DFT results

BaCa2(CO3)2F2 (Cmcm), O vacancy, site 16h at 0.2 0.16 0.13, in the growth that favours it most; r²SCAN with HSE06 band edges (remark: further charges may be stable); formation energy (E$_{F}$ = E$_{g}$/2): 1.87 eV
RuSi$_{4}$P$_{4}$ (P1, #1), $\mathrm{N_{P}}$ defect, lattice site 1a (0.77 0.64 0.56), growth environment most favourable for its incorporation; r²SCAN with HSE06 band edges (remark: further charges may be stable); formation energy (E$_{F}$ = E$_{g}$/2): 2.12 eV
Li$_{8}$N$_{2}$Te (I4$_{1}$md, #109), $\mathrm{C_{N}}$ defect, in the growth regime where the defect forms most readily; r²SCAN with HSE06 band edges; formation energy (E$_{F}$ = E$_{g}$/2): 1.98 eV